Computed values

monoclinic barium europium protactinium oxide (Ba3EuPa2O9) (C2); DFT-r2SCAN; distance to the convex hull: 0.0 meV/atom; crystal binding energy relative to isolated atoms: 6.62 eV atom⁻¹; D_calc: 7.41 g/cc; formation enthalpy with spin-orbit coupling: -3.529 eV atom⁻¹
triclinic MnBO3 (P-1); r2SCAN+U; distance to the convex hull: 12 meV/atom; D_calc: 4.14 g/cc
Ba3SrS4 (P4/mmm); r2SCAN+rVV10; distance to the convex hull: 20 meV/atom; crystal binding energy relative to isolated atoms: 5.05 eV atom⁻¹; D_calc: 4.15 g/cc
monoclinic magnesium plutonium fluoride (MgPuF6) (C2/m); r2SCAN+U; distance to the convex hull: 59 meV/atom; D_calc: 4.74 g/cc
orthorhombic SrCs2BrCl3 (Immm); r2SCAN+rVV10; distance to the convex hull: 75 meV/atom; crystal binding energy relative to isolated atoms: 3.72 eV atom⁻¹; D_calc: 3.16 g/cc
tetragonal indium zinc sulfide (I-42m); DFT-r2SCAN; distance to the convex hull: 11 meV/atom; crystal binding energy relative to isolated atoms: 3.40 eV atom⁻¹; D_calc: 4.13 g/cc [observed: ZnIn2S4 ((III)a layered polytype, R3m): density 4.42 g/cm³]
tetragonal Cd2GeSiAs4 (I-4); r2SCAN+rVV10; distance to the convex hull: 0.0 meV/atom; crystal binding energy relative to isolated atoms: 3.13 eV atom⁻¹; D_calc: 5.34 g/cc
monoclinic Li2TeS3 (P2_1/c); DFT-r2SCAN; distance to the convex hull: 0.0 meV/atom; crystal binding energy relative to isolated atoms: 3.18 eV atom⁻¹; D_calc: 3.19 g/cc; formation enthalpy with spin-orbit coupling: -0.792 eV atom⁻¹
K2CdI2Br2 (Ama2); r2SCAN+rVV10; distance to the convex hull: 11 meV/atom; crystal binding energy relative to isolated atoms: 2.72 eV atom⁻¹; D_calc: 3.85 g/cc; formation enthalpy with spin-orbit coupling: -1.417 eV atom⁻¹
triclinic MgCuAg2Ba2F14 (P-1); r2SCAN+U; distance to the convex hull: 53 meV/atom; D_calc: 5.13 g/cc
rhombohedral silver manganese scandium sulfide (Ag3MnSc3S8) (R-3m); DFT-r2SCAN; distance to the convex hull: 54 meV/atom; crystal binding energy relative to isolated atoms: 4.41 eV atom⁻¹; D_calc: 4.23 g/cc
tetragonal BYF (I-42m); DFT-r2SCAN; distance to the convex hull: 138 meV/atom; crystal binding energy relative to isolated atoms: 5.87 eV atom⁻¹; D_calc: 4.00 g/cc [observed: BaY2F8 (C2/m): density 5 g/cm³]